Computed values

crystal, symmetry, theory, shear modulus [GPa], Young's modulus [GPa]
TaWB, "P4/mbm, #127", r²SCAN, 188, 464